DFT results

Formula & Space group & Case & Theory & Remark & Result \\
\hline
monoclinic HfO$_2$ & P2$_1$/c & missing Hf atom complexed with an interstitial H atom & PBE0 & v_Hf(-4) may not be converged & binding energy of the complex for v$_{Hf}$ (q = -4) + H$_{i}$ (q = +1) ⇌ (v$_{Hf}$-H$_{i}$) (q = -3) (positive = bound) 2.64 eV \\
W4NiGaC2 & P-6m2 & - & r²SCAN & doubtful: the average over energy may be far from the value at the Fermi level itself, and can even change the other way & DOS within ~0.2 eV of E$_F$ 0.636 states/eV per atom \\
LiAgPb$_2$S$_3$ & Cm & in the unit cell of NaLiPb$_2$S$_3$ & PBEsol & - & calculated smallest direct gap 1.173 eV \\
L21 TaRu$_2$Al & - & - & WC & - & formation energy per atom -0.7 eV atom⁻¹ \\
BaB$_2$Se$_4$ & Cccm & Be-for-B substitution & r²SCAN+rVV10 with HSE06 band edges & further charges may be stable & acceptor ionization energy (-/0) 0.54 eV; (-/0) charge transition level below the CBM 2.00 eV \\
BaMg$_2$Te$_3$ & C2/m & - & r²SCAN & - & formation energy per atom -1.3 eV atom⁻¹ \\
LuB$_2$C$_2$ & I4/mcm & - & PBEsol & - & C$_{33}$ 232.6 GPa; C$_{44}$ 78.81 GPa; ν$_H$ 0.241; longitudinal sound velocity v$_l$ (polycrystalline) 6.742 km/s; polycrystalline shear wave velocity 3.936 km/s; Debye temperature Θ$_D$ from the average sound velocity 613.5 K \\
Ba$_3$CaAg$_4$ & P4/mmm & - & r²SCAN & - & electronic density of states at the Fermi level N(E$_F$) 0.79 per eV per atom \\
BaSr$_2$O$_3$ & Immm & holes in the valence band & HSE06 with spin–orbit coupling & - & (S²σ/τ)_max at T = 300 K 52 ×10¹⁰ W/(m K² s); (S²σ/τ)_max at T = 600 K 74 ×10¹⁰ W/(m K² s); (S²σ/τ)_max at T = 900 K 85 ×10¹⁰ W/(m K² s) \\
CsRbPtH$_2$ & R3m & - & HSE06 & - & calculated bandgap energy 3.2 eV \\
Cu2Mn3O8 & C2/m & - & r²SCAN+U & - & formation energy per atom -1.5 eV atom⁻¹ \\
F-43m ZnSe(110) on P21/m Bi2In4S9(001) & - & - & r²SCAN+rVV10 with HSE06 band edges & - & VBM of ZnSe relative to Bi$_2$In$_4$S$_9$ 0.51 eV \\